DFT results

| compound | space group | system | method | remark | result |
|---|---|---|---|---|---|
| Sr2ZnInN | P21/m | - | r²SCAN+rVV10 | - | colour CIELAB (L*) 68; colour CIELAB (a*) 6; colour CIELAB (b*) 1; colour CIELAB (C*) 7 |
| C12H16AgBF4N4O2 | P-4 | - | r²SCAN+rVV10 | - | hole mass (in the ab plane) 4.9 m_e; hole mass (along c) 9.2 m_e |
| bismuth(III) carbonate (Bi2(CO3)3) | I213, cubic | (111) face, terminated by 3 O over 3 O and 3 O, from the bulk band edges | HSE06 | - | surface electron affinity 3.0 eV |
| S3SeTeZn5 | Imm2, orthorhombic | - | PBEsol | - | elastic Debye temperature 299.0 K |
| HfSe3 | P21/m | electrons | r²SCAN + SOC | The undoped crystal's own electrons and holes change the coefficient by 10 μV/K or more up to 10¹⁹ per cm³ at 600 K and up to 10²⁰ at 900 K, and the second set's often at heavier doping and lower temperature too. Those values hang on the gap, and on giving electrons and holes the same relaxation time. r2SCAN usually makes a gap too narrow. HSE06 gives these bands a gap of 0.79 eV | Seebeck coefficient at 900 K (doping 1e+18 per cm³) -218 μV/K; Seebeck coefficient at 900 K (doping 1e+19 per cm³) -279 μV/K; Seebeck coefficient at 900 K (doping 1e+20 per cm³) -299 μV/K; Seebeck coefficient at 900 K (doping 1e+21 per cm³) -130 μV/K |
| Rb3Pb4F12 (rubidium lead fluoride) | Im-3, cubic | - | r²SCAN | - | plasma frequency 1.92 eV; rms Fermi velocity 4.34 ×10⁵ m/s; resistivity times mean free path 61.7 ×10⁻¹⁶ Ω m² |
| AlGePSr2 | P21/m, monoclinic | V_{P} center | HSE06 | further charges may be stable | transition level above valence band (+1/0) 0.67 eV; transition level below conduction band (+1/0) 0.02 eV |
| intermetallic MgPd6Ag5 | Cmmm, orthorhombic | - | r²SCAN | - | permittivity at 633 nm (ε1) -5.0; permittivity at 633 nm (ε2) 15 |
| tetragonal AlGaAs2(112) [zincblende (110)]/perovskite LaRhO3(100), coincidence cell 3 | - | - | r²SCAN+rVV10 with HSE06 band edges | - | valence offset (film less substrate) 1.02 eV; conduction offset (film less substrate) 0.625 eV |
| O7P2V2 | C2/m, monoclinic | - | r²SCAN+U | - | energy above hull 23 meV/atom; density 3.71 g/cm³ |
| cubic BaTe(100)/rhombohedral UO2F2(0001) | - | - | r²SCAN+rVV10 with HSE06 band edges | - | valence offset (film less substrate) 3.26 eV; conduction offset (film less substrate) 0.99 eV |
| intermetallic Hf2Ni9Ga | P4/mmm, tetragonal | - | r²SCAN | - | magnetisation 0.043 T; spin polarisation at Fermi level -75 % |
| LaSbSe4Sr | Pnma, orthorhombic | - | HSE06 | - | computed band gap 1.7 eV |
| Rb4TlCl5 (rubidium thallium chloride) | I4/m, tetragonal | - | r²SCAN shifted to the HSE06 gap + SOC | - | refractive index at long wavelengths 1.66; electronic permittivity 2.76; refractive index at 589 nm 1.69; birefringence at long wavelengths 0.012; birefringence at 589 nm 0.018; Abbe number 28 |
| Na2U2HfTe6 (sodium uranium hafnium telluride) | C2/m, monoclinic | - | r²SCAN+rVV10 | - | sizes of spin moments (with spin-orbit coupling, U) 2.55 μB; sizes of spin moments (with spin-orbit coupling, Hf) 0.17 μB; net spin moment (with spin-orbit coupling) 5.78 μB per formula unit |
| Ge14PbSi | P3m1, trigonal | - | SCAN | - | density of states within about 0.4 eV of the Fermi level 0.101 states/eV per atom |
| Br2COS | P21/c, monoclinic | on the lattice of CCl2OS | r²SCAN+D3(BJ) | - | computed smallest direct gap 2.804 eV |
| Ni2In-type Cu2In | - | - | LAK | - | density of states within about 0.2 eV of the Fermi level 0.162 states/eV per atom |
| intermetallic NbCo | P2/m, monoclinic | - | r²SCAN | - | lowest optical phonon at the zone centre (negative if imaginary) 57.59 cm⁻¹ |
| barium phosphate (Ba3(PO4)2) | R-3m, rhombohedral | N_{O} center, site 18h at 0.15 0.85 0.57 | r²SCAN with HSE06 band edges | - | transition level above valence band (+1/0) 1.24 eV; transition level below conduction band (+1/0) 5.76 eV; transition level above valence band (0/-1) 2.82 eV; transition level below conduction band (0/-1) 4.18 eV |
| intermetallic Mg4GaSn5 | P4/mmm, tetragonal | - | PET-OMAD-S (machine-learned potential) | - | lowest optical phonon at the zone centre (negative if imaginary) 20.19 cm⁻¹ |
| KSrSb (potassium strontium antimonide) | P4/nmm, tetragonal | - | PBEsol | doubtful | hole mass (harmonic mean over directions) 1.300 m_e |
| TlMnCl3 | Pnma | (001) surface, 14.4 Å film | EV93 | - | magnetic moment 1.0 μB per atom |
| Lu2Mn3NiSi4 (lutetium manganese nickel silicide) | C222, orthorhombic | - | PBEsol | - | lowest optical phonon at the zone centre (negative if imaginary) 83.00 cm⁻¹ |